1. amorphous Si11Ga5Te84: DFT-HSE06 (remark: a learned potential made the glass) computed gap without tail states 1.215 eV